SiSeS (Ima2) / HSE06 / calculated VBM–CBM gap: 3.7 eV
Ir2BaP2 (I4/mmm) / r²SCAN / hyperbolic bandwidth: 0.00 eV / chroma C*: 5 / perceptual lightness L*: 67 / a* value: 1 / b* color value (+ yellow, − blue): 5 / lowest principal plasma energy: 4.11 eV